DFT results

| Formula | Symmetry | System | Theory | Remark | Result |
|---|---|---|---|---|---|
| Ca₂SrTe₃ | P-3m1 | electron carriers | r²SCAN+SOC | - | highest power factor over relaxation time (300 K) 10 ×10¹⁰ W/(m K² s); highest power factor over relaxation time (600 K) 29 ×10¹⁰ W/(m K² s); highest power factor over relaxation time (900 K) 51 ×10¹⁰ W/(m K² s) |
| Mg2CdZn2S5 | I-4m2 | electrons | HSE06+SOC | - | highest power factor over relaxation time (300 K) 1.9 ×10¹⁰ W/(m K² s); highest power factor over relaxation time (600 K) 5.3 ×10¹⁰ W/(m K² s); highest power factor over relaxation time (900 K) 9.0 ×10¹⁰ W/(m K² s) |
| NH₄AsO₂ (ammonium metaarsenite) | P2₁/c | electron carriers | r²SCAN+SOC | - | highest power factor over relaxation time (300 K) 17 ×10¹⁰ W/(m K² s); highest power factor over relaxation time (600 K) 39 ×10¹⁰ W/(m K² s); highest power factor over relaxation time (900 K) 57 ×10¹⁰ W/(m K² s) |
| CuLuO₂ | P6₃/mmc | p-type transport | r²SCAN+SOC | - | highest power factor over relaxation time (300 K) 42 ×10¹⁰ W/(m K² s); highest power factor over relaxation time (600 K) 59 ×10¹⁰ W/(m K² s); highest power factor over relaxation time (900 K) 66 ×10¹⁰ W/(m K² s) |
| HfSr₄O₆ | R-3c | electron carriers | r²SCAN+SOC | - | highest power factor over relaxation time (300 K) 20 ×10¹⁰ W/(m K² s); highest power factor over relaxation time (600 K) 34 ×10¹⁰ W/(m K² s); highest power factor over relaxation time (900 K) 37 ×10¹⁰ W/(m K² s) |
| InGeSe | R-3m | electron carriers | HSE06+SOC | - | highest power factor over relaxation time (300 K) 1.0 ×10¹⁰ W/(m K² s); highest power factor over relaxation time (600 K) 3.3 ×10¹⁰ W/(m K² s); highest power factor over relaxation time (900 K) 11 ×10¹⁰ W/(m K² s) |
| Ag3AsO4 | P-43n | holes | r²SCAN+SOC | The undoped crystal's own electrons and holes change the coefficient by 10 μV/K or more up to 10²⁰ per cm³ at 300 K, up to 10²⁰ at 600 K and up to 10²¹ at 900 K, and the second set's often at heavier doping and lower temperature too. Those values, of which some even have their sign reversed, hang on the gap, and on giving electrons and holes the same relaxation time. r2SCAN usually makes a gap too narrow. HSE06 gives these bands a gap of 1.23 eV | highest power factor over relaxation time (300 K) 17 ×10¹⁰ W/(m K² s); highest power factor over relaxation time (600 K) 26 ×10¹⁰ W/(m K² s); highest power factor over relaxation time (900 K) 20 ×10¹⁰ W/(m K² s) |
| Al₃O₃N | R-3m | electron carriers | HSE06+SOC | - | highest power factor over relaxation time (300 K) 2.5 ×10¹⁰ W/(m K² s); highest power factor over relaxation time (600 K) 7.1 ×10¹⁰ W/(m K² s); highest power factor over relaxation time (900 K) 13 ×10¹⁰ W/(m K² s) |
| AlZnPS | R3m | p-type transport | HSE06+SOC | - | highest power factor over relaxation time (300 K) 11 ×10¹⁰ W/(m K² s); highest power factor over relaxation time (600 K) 31 ×10¹⁰ W/(m K² s); highest power factor over relaxation time (900 K) 55 ×10¹⁰ W/(m K² s) |
| tetragonal inverse spinel magnesium orthostannate | - | p-type transport | r²SCAN+SOC | - | highest power factor over relaxation time (300 K) 12 ×10¹⁰ W/(m K² s); highest power factor over relaxation time (600 K) 19 ×10¹⁰ W/(m K² s) |
| Zn(N₃)₂ (zinc azide) | P2₁/c | p-type transport | r²SCAN+SOC | - | highest power factor over relaxation time (300 K) 8.0 ×10¹⁰ W/(m K² s); highest power factor over relaxation time (600 K) 12 ×10¹⁰ W/(m K² s); highest power factor over relaxation time (900 K) 14 ×10¹⁰ W/(m K² s) |
| Mg₂SiO₄ (magnesium orthosilicate) | P-3m1 | p-type transport | HSE06+SOC | - | highest power factor over relaxation time (300 K) 6.7 ×10¹⁰ W/(m K² s); highest power factor over relaxation time (600 K) 13 ×10¹⁰ W/(m K² s); highest power factor over relaxation time (900 K) 15 ×10¹⁰ W/(m K² s) |
| SnCdGeAsP | P1 | electron carriers | r²SCAN+SOC | The undoped crystal's own electrons and holes change the coefficient by 10 μV/K or more up to 10²⁰ per cm³ at 300 K, up to 10²⁰ at 600 K and up to 10²⁰ at 900 K, and the second set's often at heavier doping and lower temperature too. Those values hang on the overlap, and on giving electrons and holes the same relaxation time. r2SCAN can close a real gap. HSE06 gives these bands a gap of 0.04 eV | highest power factor over relaxation time (300 K) 7.8 ×10¹⁰ W/(m K² s); highest power factor over relaxation time (600 K) 25 ×10¹⁰ W/(m K² s); highest power factor over relaxation time (900 K) 44 ×10¹⁰ W/(m K² s) |
| thortveitite-type Sc2Ge2O7 | C2/m | holes | HSE06+SOC | The holes are so heavy that they may hop rather than move in bands, which the calculation assumes | highest power factor over relaxation time (300 K) 17 ×10¹⁰ W/(m K² s); highest power factor over relaxation time (600 K) 20 ×10¹⁰ W/(m K² s); highest power factor over relaxation time (900 K) 22 ×10¹⁰ W/(m K² s) |
| Mg₂BaP₂ | P-3m1 | electron carriers | r²SCAN+SOC | - | highest power factor over relaxation time (300 K) 15 ×10¹⁰ W/(m K² s); highest power factor over relaxation time (600 K) 40 ×10¹⁰ W/(m K² s); highest power factor over relaxation time (900 K) 66 ×10¹⁰ W/(m K² s) |
| Zn₂Na₂O₃ | P2₁/c | electron carriers | r²SCAN+SOC | - | highest power factor over relaxation time (300 K) 2.1 ×10¹⁰ W/(m K² s); highest power factor over relaxation time (600 K) 5.9 ×10¹⁰ W/(m K² s); highest power factor over relaxation time (900 K) 11 ×10¹⁰ W/(m K² s) |